Calculated properties

r2SCAN with HSE06 band edges run on SrTiO₃ (strontium titanium oxide) (space group Imma, No. 74), nitrogen substitutional on oxygen (N_O), site 8g at 0.25 0.51 0.25, in the growth that favours it most (remark: further charges may be stable; By its imaginary polar vibration the perfect crystal would distort at 0 K, and these numbers are for the undistorted form) finished: defect formation energy of the +3 charge state for E_F at the valence band edge = -2.07 eV, defect formation energy of the +2 charge state for E_F at the valence band edge = -0.96 eV, defect formation energy of the +1 charge state for E_F at the valence band edge = 0.83 eV, defect formation energy of the 0 charge state for E_F at the valence band edge = 2.15 eV, defect formation energy of the -1 charge state for E_F at the valence band edge = 3.54 eV
r2SCAN with HSE06 band edges run on CaBi₆V₄O₂₀ (space group P1̄, No. 2), lithium substitutional on calcium (Li_Ca), in the growth that favours it most (remark: further charges may be stable) finished: defect formation energy of the +1 charge state for E_F at the valence band edge = 1.16 eV, defect formation energy of the -1 charge state for E_F at the valence band edge = 2.12 eV
r2SCAN with HSE06 band edges run on MgSO4·H2O (space group C2/c), interstitial H, in the growth that favours it most finished: defect formation energy of the +1 charge state for E_F at the valence band edge = -1.73 eV, defect formation energy of the 0 charge state for E_F at the valence band edge = 2.77 eV, defect formation energy of the -1 charge state for E_F at the valence band edge = 6.25 eV
r2SCAN with HSE06 band edges run on CaSc₂TiO₆ (space group R3, No. 146), manganese substitutional on scandium (Mn_Sc), site 3a at 0 0 0.22, in the growth that favours it most (remark: further charges may be stable) finished: defect formation energy of the +2 charge state for E_F at the valence band edge = -3.37 eV, defect formation energy of the +1 charge state for E_F at the valence band edge = -2.69 eV, defect formation energy of the -1 charge state for E_F at the valence band edge = 3.60 eV, defect formation energy of the -2 charge state for E_F at the valence band edge = 9.39 eV